Calculated properties

compound  symmetry  theory  result
NiMgO2  R-3m  r²SCAN+U  Néel temperature 44 K; mean-field transition temperature T_MF 63 K; Curie-Weiss temperature θ_CW 42 K; magnon bandwidth 24 meV; maximum magnon velocity 2.0 km/s
TaMnO5  Pnma  r²SCAN+U  Néel temperature 45 K; mean-field transition temperature T_MF 63 K; Curie-Weiss temperature θ_CW -66 K; magnon bandwidth 18 meV; maximum magnon velocity 8.1 km/s; smallest spin wave velocity 5.8 km/s
RbPbCoCl5  C2/c  r²SCAN+U+rVV10  Néel temperature 0.96 K; mean-field transition temperature T_MF 2.3 K; Curie-Weiss temperature θ_CW -3.0 K; magnon bandwidth 0.46 meV